Cd4Zn2STe5 (#156) by DFT (PBEsol) -> volume of the unit cell 366.0 Å³, number of atoms in the cell 12
Zr4NiCo (#97) by hybrid DFT (HSE06) -> volume of the unit cell (Z = 2) 218.2 Å³, volume per atom 18.19 Å³
sodium antimony hexafluoride (NaSbF6) (#148) by DFT (LDA) -> volume of the unit cell (hexagonal axes) 322.1 Å³, number of formula units Z 3
Ti5Ge3Se (#193) by MACE-MPA-0 (machine-learned potential) -> volume of the unit cell (Z = 2) 290.9 Å³, volume per atom 16.16 Å³
ordered NaAlTe1.5S0.5 (#63) by DFT (r2SCAN) -> volume of the unit cell 875.8 Å³, number of atoms in the cell 32, volume per atom 27.37 Å³
Ge2SiC (#115) by GFN1-xTB (tight binding) -> volume of the unit cell (4 atoms) 71.83 Å³
aluminium (Al) by EAM (force field) -> volume of the unit cell 66.43 Å³, number of atoms in the cell 4
CsNbSe3 (#186) by HSEsol -> volume of the unit cell 300.1 Å³, number of formula units Z 2
tritantalum pentanitride (Ta3N5) (#63) by DFT (r2SCAN) -> volume of the unit cell 411.1 Å³, number of atoms in the cell 32, volume per atom 12.85 Å³
BaZnGa (#44) by DFT (PBEsol) -> volume of the unit cell 294.6 Å³, number of atoms in the cell 12
VWO5 (#31) by DFT (r2SCAN) -> volume of the unit cell (14 atoms) 180.5 Å³, volume per atom 12.89 Å³
1T-PtS2 (P-3m1) by r²SCANh -> volume of the unit cell (Z = 1) 61.89 Å³
Ag2Al (#8) by DFT (r2SCAN) -> volume of the unit cell (12 atoms) 199.0 Å³, volume per atom 16.58 Å³
TiSi2O6 (C2) by MACE-MPA-0+D3(BJ) (machine-learned potential) -> volume of the unit cell (Z = 2) 259.2 Å³
ordered RbAuSe0.25S0.75 (#44) by PET-OMAD-S (machine-learned potential) -> volume of the unit cell (24 atoms) 720.8 Å³, volume per atom 30.03 Å³
CaTaVIr2 (#119) by DFT (r2SCAN) -> volume of the unit cell 194.0 Å³, number of atoms in the cell 10
Sc4CBi2 (#139) by DFT (r2SCAN) -> volume of the unit cell (14 atoms) 306.5 Å³
Tl2ReCl2Br4 (#12) by r²SCAN+rVV10 (remark: not the ground state) -> volume of the unit cell 512.9 Å³, number of atoms in the cell 18, volume per atom 28.50 Å³
C4H6O2S4 (P-1) by r²SCAN+rVV10 -> volume of the unit cell 402.9 Å³, number of formula units Z 2
Mo2NH (#141) by DFT (r2SCAN) -> volume of the unit cell (16 atoms) 150.4 Å³, volume per atom 9.400 Å³
BeZnSeTe (#156) by DFT (PBE) -> volume of the unit cell 92.67 Å³, number of formula units Z 1
AgPt (P4/mmm) by DFT (PBEsol) -> volume of the unit cell (Z = 1) 31.43 Å³
2H-niobium(IV) selenide (#194) by r²SCAN+D3(BJ) (remark: doubtful: a label or description may not fit the structure that was computed) -> volume of the unit cell (6 atoms) 133.4 Å³
thorium oxide difluoride (ThOF2) (#194) by DFT (r2SCAN) -> volume of the unit cell (Z = 2) 104.1 Å³
La12AgAu2Zn6Al3 (C2) by PET-OMAD-S (machine-learned potential) (remark: doubtful: this method may have relaxed the cell to another structure than the given one) -> volume of the unit cell (48 atoms) 1220 Å³
Ga3PAs2 (#119) by PET-OMAD-S (machine-learned potential) -> volume of the unit cell 261.6 Å³, number of atoms in the cell 12
VTa (#166) by DFT (LDA) (remark: doubtful: it relaxed to a cell whose proportions differ from the given one's by over 8%) -> volume of the unit cell (hexagonal axes, Z = 3) 92.39 Å³
In5P3Sb2 (#5) by DFT (r2SCAN) -> volume of the unit cell 583.2 Å³, number of formula units Z 2
Cu5Zn4Pb (#123) by DFT (r2SCAN) -> volume of the unit cell (Z = 1) 140.8 Å³
B2 ScPt by DFT (LDA) -> volume of the unit cell (Z = 1) 33.61 Å³, volume per atom 16.81 Å³
Al2WO6 (#136) by DFT (r2SCAN) -> volume of the unit cell (18 atoms) 173.2 Å³
Ca6Pd3Pt (#11) by DFT (r2SCAN) -> volume of the unit cell 532.4 Å³, number of atoms in the cell 20